Simulation summary

Task: estimate the r2SCAN+U shifted to the HSE06 gap result for SrCr2O4 (No. 62).
Answer: photon energy at which the direct absorption coefficient reaches 1 μm⁻¹ 4.39 eV, calculated onset energy in excess of the band gap E_g 0.51 eV, photon energy at which the direct absorption coefficient reaches 10 μm⁻¹ 4.80 eV, linear absorption coefficient (direct transitions, 589 nm) 0.00 per μm and maximum theoretical PV efficiency for a 0.5-micrometer-thick absorber (direct absorption only) 0.0 %

Q: What does r2SCAN with HSE06 band edges give for Li substituting for Ca in Ca2Hf7O16 (No. 148) (under the most favorable growth conditions for the defect) (remark: further charges may be stable)?
A: The charge-state +2 formation energy (E_F at the VB maximum) is 0.25 eV, the charge-state +1 formation energy (E_F at the VB maximum) is 1.09 eV and the charge-state -1 formation energy (E_F at the VB maximum) is 3.24 eV.

Q: What does DFT (r2SCAN) give for Cr2CoRu (No. 47)?
A: The shortest Co–Ru bond length is 2.53 angstrom and the NN Cr–Cr separation is 2.53 angstrom.

Task: estimate the PET-OMat-S (machine-learned potential) result for In4NAs3 (No. 25) (keeping the In4NP3 lattice).
Answer: softest optical mode frequency at q = 0 (negative if unstable) 25.83 1/cm

Q: What does DFT (r2SCAN) give for ordered In0.75Al0.25N (No. 8)?
A: The C11 is 255 GPa, the C12 is 98.3 GPa, the C13 is 114 GPa, the C22 is 247 GPa, the C23 is 108 GPa and the C33 is 242 GPa.

Task: estimate the DFT (r2SCAN) result for InBO2 (No. 76).
Answer: average volume per atom 15.2 Å3/atom

Q: What does HSE06 + spin-orbit coupling give for positive charge carriers (holes) in SrCaZnN2 (No. 107)?
A: The thermoelectric power at 600 K and a carrier density of 1e+18 cm⁻³ is 692 uV/K, the thermoelectric power at 600 K and a carrier density of 1e+19 cm⁻³ is 494 uV/K, the thermoelectric power at 600 K and a carrier density of 1e+20 cm⁻³ is 298 uV/K and the thermoelectric power at 600 K and a carrier density of 1e+21 cm⁻³ is 115 uV/K.

Task: estimate the DFT-PBEsol result for Hf6Ga2Ge (No. 123).
Answer: E_form 0.10 eV/atom

Q: What does DFT (r2SCAN) give for Ti4Au2CN (No. 164)?
A: The calculated band gap E_g is 0.00 eV.

Task: estimate the r2SCAN+rVV10 result for Rb2SiAs2 (No. 72).
Answer: calculated E_g (direct) 1.82 eV

Q: What does r2SCAN+rVV10 give for K2NaBP2 (C2/m)?
A: The root-mean-square displacement of K along one axis at 0 K is 0.069 angstrom, the root-mean-square displacement of Na along one axis at 0 K is 0.075 angstrom, the root-mean-square displacement of B along one axis at 0 K is 0.070 angstrom and the root-mean-square displacement of P along one axis at 0 K is 0.065 angstrom.

Task: estimate the r2SCAN + spin-orbit coupling result for positive charge carriers (holes) in La3Ta2N5Se2 (No. 139) (remark: The undoped crystal's own electrons and holes change the coefficient by 10 μV/K or more up to 10¹⁹ per cm³ at 600 K and up to 10²⁰ at 900 K, and the second set's often at heavier doping and lower temperature too. Those values, of which some even have their sign reversed, hang on the gap, and on giving electrons and holes the same relaxation time. r2SCAN usually makes a gap too narrow. HSE06 gives these bands a gap of 0.72 eV).
Answer: highest power factor normalised by the relaxation time at 300 K 5.1 ×10¹⁰ W/(m K² s), highest power factor normalised by the relaxation time at 600 K 19 ×10¹⁰ W/(m K² s) and highest power factor normalised by the relaxation time at 900 K 36 ×10¹⁰ W/(m K² s)

Task: estimate the DFT (r2SCAN) result for Ti3AsN (No. 63).
Answer: average volume per atom 13.2 Å3/atom

Task: estimate the r2SCAN+rVV10 result for Tl6CdCl8 (No. 225).
Answer: valence-band separation E_v1 − E_v2 0.00 eV

Q: What does a dielectric-dependent hybrid + spin-orbit coupling give for LaScO3/LaAl0.5In0.5O3 on LaAl0.5In0.5O3(001)?
A: The VBO (first layer − the second layer) is 0.090 eV, the calculated band gap of the first layer is 6.209 eV and the calculated band gap of the second layer is 6.271 eV.

Q: What does r2SCAN + spin-orbit coupling give for positive charge carriers (holes) in layered perovskite Ca3Ti2O7 (remark: The holes are so heavy that they may hop rather than move in bands, which the calculation assumes)?
A: The thermoelectric power at 600 K and a carrier density of 1e+18 cm⁻³ is 850 uV/K, the thermoelectric power at 600 K and a carrier density of 1e+19 cm⁻³ is 652 uV/K, the thermoelectric power at 600 K and a carrier density of 1e+20 cm⁻³ is 453 uV/K and the thermoelectric power at 600 K and a carrier density of 1e+21 cm⁻³ is 254 uV/K.

Task: estimate the DFT (r2SCAN) result for GdB4 (P4/mbm).
Answer: mean net atomic charge of Gd from Bader analysis 1.66 e and mean net atomic charge of B from Bader analysis -0.42 e

Task: estimate the hybrid DFT (HSE06) result for AgFe4F14 (No. 14).
Answer: net magnetic moment μ 0.00 μB/atom

Task: estimate the HSEsol result for BaCa2RuFe2O9 (No. 156).
Answer: calculated band gap E_g 0.00 eV

Task: estimate the DFT (r2SCAN) result for the neutral Y vacancy in Y3Pd5 (No. 63) (Y-rich chemical potential, lattice site 4c, frac. coords. [0, 0.12, 0.25]).
Answer: formation energy before geometry optimization 3.91 eV and variation of the total magnetic moment 0.0 μ_B

Task: estimate the hybrid DFT (HSE06) result for Li substituting for Hg in MgHgSn2As4 (No. 82).
Answer: charge-state transition level (0/−) referenced to the VBM 0.01 eV and charge-state transition level (0/−) under the CBM 0.44 eV

Task: estimate the DFT (r2SCAN) result for ErB2C2 (No. 127).
Answer: crystal density 7.13 g/cc, energy relative to competing phases -20 meV atom⁻¹ and electronic density of states at the Fermi level N(E_F) 0.17 per eV per atom

Task: estimate the DFT-PBEsol result for BaSr3Sb2O (No. 107).
Answer: hole effective mass (harmonic mean over directions) 0.220 m_0, modulus of rigidity (Hill average) 25.90 GPa, Young's modulus (Voigt–Reuss–Hill average) 64.04 GPa, elastic stiffness constant C11 84.50 GPa and elastic stiffness constant C12 24.87 GPa

Q: What does r2SCAN+U+rVV10 give for K3NaFeCl6 (C2/c)?
A: The shortest Fe–Cl bond length is 2.48 angstrom, the shortest Na–Cl bond length is 2.77 angstrom and the shortest K–Cl bond length is 3.12 angstrom.